HfSi2N4 (C2/c) / PET-MAD, harmonic, at constant volume, on a structure that the potential relaxed and DFT didn't / harmonic heat capacity at 298 K by a learned potential 105.7 J/(mol K)
NaBeP (P63/mmc) / a learned potential, harmonic, at constant volume, without any electrons' part, on a structure that the potential relaxed and DFT didn't / harmonic heat capacity at 298 K by a learned potential 60.3 J/(mol K)
trigonal H4 O3 Zn1 (P31c) / a learned potential, harmonic, at constant volume, without any electrons' part, on a structure that the potential relaxed and DFT didn't / harmonic heat capacity at 298 K by a learned potential 107.2 J/(mol K)
GaTiAsO6 (P21/c) / PET-MAD, harmonic, at constant volume, on a structure that the potential relaxed and DFT didn't / harmonic heat capacity at 298 K by a learned potential 159.3 J/(mol K)
BaSrGa2Se5 (Pbca) / PET-MAD, harmonic, at constant volume, on a structure that the potential relaxed and DFT didn't / harmonic heat capacity at 298 K by a learned potential 215.1 J/(mol K)
monoclinic Au2 Co2 Se5 (P21/m) / a learned potential, harmonic, at constant volume, without any electrons' part, on a structure that the potential relaxed and DFT didn't / harmonic heat capacity at 298 K by a learned potential 207.9 J/(mol K)
MgGeAs2 (I-42d) / a learned potential, harmonic, at constant volume, without any electrons' part, on a structure that the potential relaxed and DFT didn't / harmonic heat capacity at 298 K by a learned potential 91.6 J/(mol K)
Mg3NTe2 (P4/nmm) / PET-MAD, harmonic, at constant volume, on a structure that the potential relaxed and DFT didn't / harmonic heat capacity at 298 K by a learned potential 134.4 J/(mol K)
CaLa2ZrSe6 (P21/c) / PET-MAD, harmonic, at constant volume, on a structure that the potential relaxed and DFT didn't / harmonic heat capacity at 298 K by a learned potential 240 J/(mol K)
monoclinic Ca2 Ge5 La3 (P21/c) / PET-MAD, harmonic, at constant volume, on a structure that the potential relaxed and DFT didn't / harmonic heat capacity at 298 K by a learned potential 241 J/(mol K)
monoclinic B2 Ca1 O6 Te1 (P21/c) / PET-MAD, harmonic, at constant volume, on a structure that the potential relaxed and DFT didn't / harmonic heat capacity at 298 K by a learned potential 159 J/(mol K)
orthorhombic Cu2 F6 Sr1 (Pnma) / PET-OMat, harmonic, at constant volume, on a structure that the potential relaxed and DFT didn't / harmonic heat capacity at 298 K by a learned potential 198.9 J/(mol K)
orthorhombic Ni1 O5 Si2 (Pbcn) / PET-OMat, harmonic, at constant volume, on a structure that the potential relaxed and DFT didn't / harmonic heat capacity at 298 K by a learned potential 129.6 J/(mol K)
tetragonal Mg2 Ti3 (P4/nmm) / PET-MAD, harmonic, at constant volume, on a structure that the potential relaxed and DFT didn't / harmonic heat capacity at 298 K by a learned potential 115.0 J/(mol K)
cubic ordered Ca6Sn0.125Ge0.875O8 (Fm-3m) / a learned potential, harmonic, at constant volume, without any electrons' part, on a structure that the potential relaxed and DFT didn't / harmonic heat capacity at 298 K by a learned potential 300 J/(mol K)
rhombohedral C5 Ti4 W1 (R-3m), element: W / a learned potential, harmonic, at constant volume, without any electrons' part, on a structure that the potential relaxed and DFT didn't / harmonic heat capacity at 298 K by a learned potential 170 J/(mol K)